Computed values

InGa₃As₃P in Amm2, No. 38 by DFT-PBEsol -> unit cell volume 373.6 Å³, number of formula units Z 2, volume per atom 23.35 Å³
BaAgSi in Immm, No. 71 by DFT-r2SCAN -> unit cell volume (Z = 4) 337.1 Å³
MnFeCo6 in Cmmm by DFT-r2SCAN (remark: doubtful) -> unit cell volume 181.5 Å³, number of formula units Z 2
MgMnSbF₇ in P1, No. 1 by r2SCAN+rVV10 -> unit cell volume 255.8 Å³, number of atoms in the cell 20, volume per atom 12.79 Å³
BaPd2In5 in Immm by DFT-r2SCAN -> unit cell volume (Z = 2) 392.0 Å³, volume per atom 24.50 Å³
Heusler Mn₂VGa by HSEsol -> unit cell volume 230.7 Å³, number of formula units Z 4, volume per atom 14.42 Å³
bismuth(III) oxide in C2/c, No. 15 by r2SCAN+rVV10 -> unit cell volume 690.0 Å³, number of atoms in the cell 40, volume per atom 17.25 Å³
YLuZn₂P₂O₂ in P2/m, No. 10 by MACE-MPA-0+D3(BJ) (machine-learned potential) -> unit cell volume (16 atoms) 255.5 Å³
RbBeF3 in Pm-3m by DFT-HSE06 -> unit cell volume (Z = 1) 55.50 Å³, volume per atom 11.10 Å³
wolframite-type indium niobate by PET-OMat-S+D3(BJ) (machine-learned potential) -> unit cell volume (Z = 2) 149.0 Å³
La₂Au₄AgIn in R3̄m, No. 166 by MACE-MPA-0 (machine-learned potential) (remark: doubtful: it relaxed to a cell whose proportions differ from the given one's by over 8%) -> unit cell volume (hexagonal axes) 568.6 Å³, number of atoms in the cell 24
stibnite (antimony sulfide) by DFT-r2SCAN -> unit cell volume (20 atoms) 519.8 Å³
InAl₂AsSb₂ in Cm, No. 8 by DFT-PBEsol -> unit cell volume 343.5 Å³, number of atoms in the cell 12
Zn₂MoWS₈ in P2, No. 3 by rVV10 -> unit cell volume (12 atoms) 253.5 Å³
CuAu-type InGaP₂ by MACE-MPA-0 (machine-learned potential) -> unit cell volume 95.10 Å³, number of atoms in the cell 4
TaFeAl₂ in Cmcm, No. 63 by DFT-r2SCAN -> unit cell volume 237.1 Å³, number of atoms in the cell 16, volume per atom 14.82 Å³
NiBi₃ in P2₁/m, No. 11 by r2SCAN+rVV10 -> unit cell volume (8 atoms) 209.2 Å³
NaCeP₂Se₆ in P2₁/c, No. 14 by r2SCAN+D4 -> unit cell volume (Z = 4) 1017 Å³
zinc-blende ZnS by DFT-PBEsol -> unit cell volume (8 atoms) 153.6 Å³
GeBiSb₃Se₇ in P3m1, No. 156 by r2SCAN+rVV10 -> unit cell volume 319.7 Å³, number of formula units Z 1
V₃Mo₃Ge₂ in R32, No. 155 by DFT-r2SCAN -> unit cell volume (hexagonal axes, Z = 3) 337.9 Å³, volume per atom 14.08 Å³
BaAlSn₃ in P2/m, No. 10 by DFT-r2SCAN -> unit cell volume (Z = 4) 623.4 Å³
bismuth orthoborate in R3m, No. 160 by DFT-r2SCAN -> unit cell volume (hexagonal axes) 185.5 Å³, number of atoms in the cell 15
Sn₂GeO₆ in P4̄2₁m, No. 113 by DFT-HSE06 -> unit cell volume 199.6 Å³, number of formula units Z 2
Cs₄HfIn₄SiP₈ in I222, No. 23 by r2SCAN+rVV10 -> unit cell volume (36 atoms) 1058 Å³, volume per atom 29.38 Å³
CuGaAl in P4/nmm, No. 129 by DFT-r2SCAN -> unit cell volume (Z = 2) 90.36 Å³
Y₆GeSe₅ in C2/m, No. 12 by DFT-r2SCAN -> unit cell volume (Z = 2) 582.7 Å³
rutile-type rhenium dioxide by DFT-PBE -> unit cell volume (Z = 2) 65.58 Å³
PbGe₃ in P3m1, No. 156 by SevenNet-l3i5 (machine-learned potential) -> unit cell volume 228.0 Å³, number of atoms in the cell 8, volume per atom 28.50 Å³
Cu₃Al in P4/mmm, No. 123 by PET-OMat-S (machine-learned potential) -> unit cell volume 49.65 Å³, number of formula units Z 1
CrWF₇ in P1̄, No. 2 by r2SCAN+U+rVV10 -> unit cell volume (Z = 4) 443.5 Å³
B2 PdCu in Pm-3m by DFT (LDA) -> unit cell volume 25.27 Å³, number of formula units Z 1